DFT results

compound	symmetry	case	functional	remark	result
Hg2GeO4	Fddd	interstitial Hg, in equilibrium with the phases into which the crystal would decompose	r²SCAN+rVV10 with HSE06 band edges	further charges may be stable	defect formation energy of the 0 charge state for E$_F$ at the valence band edge 3.20 eV
Dy2 O3	Ia$\bar{3}$	Fe in an interstitial position, in the growth environment that most promotes this defect	r²SCAN with HSE06 band edges	further charges may be stable	defect formation energy of the -2 charge state for E$_F$ at the valence band edge 15.20 eV